- BiOF, 2D sheet: DFT-r2SCAN mean 2D Young's modulus 104.8 N/m